DFT results

Ni4FeS4 (I-42m), (101) surface, ending in half a plane of Ni over S, Ni, S and NiFe; r²SCAN; sphere-integrated magnetisation of the outermost nickel atoms 0.45 Bohr magnetons; sphere-integrated magnetisation of the outermost iron atoms 2.57 Bohr magnetons
(10-12)-oriented TiPtGa surface (P6_3/mmc), outermost layer PtGa, subsurface 2 Ti; r²SCAN; sphere-integrated magnetisation of the outermost titanium atoms 0.65 Bohr magnetons
Tl2PbCu(NO2)6 (Fmmm), (010) surface, ending in half a plane of Tl2O4 over N; r²SCAN; sphere-integrated magnetisation of the outermost copper atoms 0.52 Bohr magnetons
(011)-oriented monoclinic FeNbO4 surface (P2/c), outermost layer O, subsurface Fe; r²SCAN+U; sphere-integrated magnetisation of the outermost iron atoms 3.76 Bohr magnetons
PbFe2(AsO4)2(OH)2 (C2/m), (20-1) surface, ending in O over O, As, H and O; r²SCAN+U; sphere-integrated magnetisation of the outermost iron atoms 3.99 Bohr magnetons
(10-1)-oriented Sr2NiUO6 surface (P2_1/c), outermost layer half a layer of O, subsurface half a layer of O and O; r²SCAN+U; sphere-integrated magnetisation of the outermost nickel atoms 1.59 Bohr magnetons
(010)-oriented RhRuS4 surface (P2_1/c), outermost layer 2 S, subsurface RhRu; r²SCAN; sphere-integrated magnetisation of the outermost rhodium atoms 0.30 Bohr magnetons